Computed values

## NbZn2 [Fd-3m]
DFT (PBE) results
conventional cell volume (Z = 8): 361.8 Å³

## BaPdIn6 [P4/mmm]
r2SCAN meta-GGA results
unit cell volume: 212.7 Å³
number of formula units Z: 1

## anatase TiO2 [I41/amd]
rigid-ion Morse (force field) results
unit cell volume (Z = 4): 137.0 Å³
volume per atom: 11.41 Å³

## HfC (hafnium monocarbide) [P6̄m2]
DFT (PBEsol) results
unit cell volume (2 atoms): 25.92 Å³
volume per atom: 12.96 Å³

## Rh₅Sn [Cmmm]
PET-OMat-S (machine-learned potential) results
unit cell volume (Z = 2): 180.3 Å³

## V2WTi2C5 [R-3m]
MACE-MPA-0 (machine-learned potential) results
unit-cell volume (hexagonal axes, Z = 3): 290.1 Å³

## In₂Ga₃AlAs₆ [Cm]
PET-OMat-S (machine-learned potential) results
unit-cell volume: 614.8 Å³
number of formula units Z: 2

## FeBr4 [Cmmm]
r2SCAN+rVV10 results
remark: doubtful: it relaxed to a cell whose proportions differ from the given one's by over 8%
unit cell volume: 268.2 Å³
number of atoms in the cell: 10
volume per atom: 26.82 Å³

## ordered SrSiAs₀.₅P₁.₅ [C2]
HSE06 hybrid DFT results
volume of the unit cell: 376.1 Å³
number of atoms in the cell: 16

## Ti2AgAl [P3m1]
DFT (PBEsol) results
volume of the conventional unit cell (Z = 1): 65.60 Å³

## VSe2 [Pa-3]
r2SCAN+rVV10 results
unit cell volume: 240.7 Å³
number of atoms in the cell: 12

## Cd₂SbNbAs₄ [Pmm2]
r2SCAN meta-GGA results
cell volume V: 226.7 Å³
number of atoms in the cell: 8
volume per atom: 28.33 Å³

## AlTaO₄ (aluminium tantalate) [I4₁/amd]
MACE-MPA-0 (machine-learned potential) results
cell volume V: 263.1 Å³
number of atoms in the cell: 24
volume per atom: 10.96 Å³

## ordered GaTe₀.₅Se₀.₅ [Pm]
r2SCAN+D3(BJ) results
cell volume: 219.4 Å³
number of atoms in the cell: 8

## SrAgSeBr [P4/nmm]
PBEsol+D3(BJ) results
unit cell volume: 188.2 Å³
number of formula units Z: 2

## GeMoO₄ [I4₁md]
HSE06 hybrid DFT results
cell volume: 247.2 Å³
number of formula units Z: 4

## Al2TeSe [P-6m2]
r2SCAN+D3(BJ) results
unit cell volume: 224.0 Å³
number of formula units Z: 2

## SrMg5P4 [P-3m1]
HSE06 hybrid DFT results
conventional cell volume: 212.1 Å³
number of formula units Z: 1

## NaZnP [P4/nmm]
r2SCAN+rVV10 results
unit cell volume (Z = 2): 110.0 Å³

## cristobalite-type BAsO4 [I-4]
PET-OMat-S (machine-learned potential) results
unit cell volume (12 atoms): 144.4 Å³

## BaFe₂In₉ [P6/mmm]
r2SCAN meta-GGA results
unit-cell volume (Z = 1): 293.6 Å³

## BaSrCu4O4 [I-4m2]
SevenNet-l3i5 (machine-learned potential) results
unit cell volume: 322.1 Å³
number of formula units Z: 2
volume per atom: 16.11 Å³

## RbAgCl3 [C2/c]
r2SCAN meta-GGA results
cell volume V: 595.2 Å³
number of atoms in the cell: 20
volume per atom: 29.76 Å³

## Hg₄SO₄ [P1]
r2SCAN meta-GGA results
conventional cell volume (Z = 1): 181.6 Å³

## Bi₂IBr [C2/m]
r2SCAN+D3(BJ) results
volume of the conventional unit cell: 615.2 Å³
number of formula units Z: 4
volume per atom: 38.45 Å³

## LaPd3Rh4O12 [Im-3]
r2SCAN meta-GGA results
cell volume V: 434.0 Å³
number of atoms in the cell: 40

## ZrNb₄N₅ [C2/m]
DFT (PBEsol) results
unit cell volume (20 atoms): 215.0 Å³

## WFe₅ [F4̄3m]
r2SCAN meta-GGA results
cell volume V (Z = 4): 297.4 Å³

## FeNi₇ [Fm3̄m]
SevenNet-0 (machine-learned potential) results
cell volume V: 345.9 Å³
number of atoms in the cell: 32

## Cs₃NbO₈ [I4̄2m]
DFT (PBEsol) results
cell volume (Z = 2): 445.0 Å³

## Cu₄VO₄ [I4̄]
DFT-LDA results
conventional cell volume: 191.0 Å³
number of formula units Z: 2

## Cd₂Zn₆S₇Se [P3m1]
Stillinger-Weber (force field) results
conventional cell volume: 341.1 Å³
number of formula units Z: 1
volume per atom: 21.32 Å³